First-principles data

monoclinic Ba2GaGeN [P21/m] was studied in DFT (r2SCAN), where its electron effective mass equals 0.45 electron masses. Within DFT (r2SCAN), tetragonal MgCu2CdSb2 [P-4m2] is found to have a density of 6.89 g/cm³, an energy above competing phases of 26 meV/atom, a cohesive energy of 2.79 eV/atom and a states at Fermi level of 0.19 per eV per atom. cubic aluminum arsenide was studied in DFT (r2SCAN), where its electronic permittivity by r2SCAN equals 8.21. In the lab, AlAs (F-43m) shows an electronic permittivity of 8.16 (zincblende). tetragonal BaPtBi3 [I4mm] (wavelength: 633, thickness: 10) was studied in DFT-PBEsol, where its mean absorption of a small sphere in water from 400 to 700 nm equals 16.0 μm² per μm³, its mean absorption of a small sphere in water from 700 to 1350 nm equals 4.4 μm² per μm³ and its mean ε2 of the transitions between bands from 800 to 2500 nm equals 39.1. LiAlSi [F-43m] (+2% biaxial strain in the (110) plane, other dimensions held) was studied in DFT-PBEsol, where its lowest optical phonon at the zone centre (negative if imaginary) equals 326.0 cm⁻¹. cubic Li2ZnIn [F-43m] was studied in r²SCAN+rVV10, where its least plasma energy over polarisations equals 7.14 eV, its share of sunlight that a flat surface absorbs equals 29 %, its plasmonic quality −ε1/ε2 at 555 nm equals 0.00, its reflectance at 555 nm equals 9 %, its transmittance of daylight through a film 10 nm thick equals 78 % and its contrast of the reflectance between polarisations at 555 nm equals 0 points. Li2MgPb3 [P-3m1] was studied in DFT (r2SCAN), where its volume equals 23.6 Å³ per atom. Within DFT (r2SCAN), NbO [Pm-3m] is found to have a share of sunlight that a flat surface absorbs of 42 % and a transmittance of daylight through a film 200 nm thick of 0.0 %. Within PBE+D3(BJ), a nanosheet of rhombohedral BiSbTe3 [R3m] (3L) is found to have a cleavage energy of 0.47 J/m². rock salt strontium selenide (under an applied pressure of 4 GPa) was studied in PBE+D3(BJ), where its calculated band gap equals 1.97 eV. Measurements on SrSe (NaCl type, Fm-3m) at ambient pressure find an optical gap of 3.73 eV (300 K, absorption edge). Within hybrid DFT (HSE06), rhombohedral Pb2ZnTeO6 [R-3] is found to have a volume of 12.9 Å³ per atom. Within r²SCAN+rVV10, rhombohedral KMg4BiP2 [R-3m] is found to have an energy above competing phases of 108 meV/atom. trigonal YSbBr6 [P312] was studied in r²SCAN+rVV10, where its quadrupole coupling of ¹²¹Sb equals 0.12 mm/s. CeU2O6 [P3m1] was studied in r²SCAN+U, where its largest atomic moment equals 1.65 μB, its magnetisation equals 0.00 T and its lead of parallel spins over the best other order equals -1.1 meV per magnetic atom. Within DFT-PBE, hexagonal Zr3MoN4 [P-6m2] is found to have a density of states within about 0.2 eV of the Fermi level of 0.572 states/eV per atom. hexagonal SrZnOSe [P63mc] was studied in DFT (r2SCAN), where its magnetic moment equals 0.00 μB per atom.